{"compound": "hcp Ru", "space_group": "P63/mmc", "system": "(0001) surface", "method": "PET-MAD", "adsorption energy of whole H2 by a learned potential, which relaxed the structures [eV]": -0.24}